Task: estimate the rVV10+U result for Sr2FeO3H [Immm].
Answer: net magnetization 0.7 Bohr magnetons per atom

Q: What does HLE16 give for Ca$_2$RuCuO$_6$ (calcium ruthenium copper oxide) [R3, No. 146]?
A: The net magnetization is 0.3 Bohr magnetons per atom.

Task: estimate the DFT (r2SCAN) result for MgCd$_2$Sb$_2$ (magnesium cadmium antimonide) [P$\bar{3}$m1, No. 164].
Answer: net magnetization 0.0 Bohr magnetons per atom

Q: What does DFT (r2SCAN) give for ZnGaF$_5$ (zinc gallium fluoride) [P$\bar{1}$, No. 2]?
A: The net magnetization is 0.0 Bohr magnetons per atom.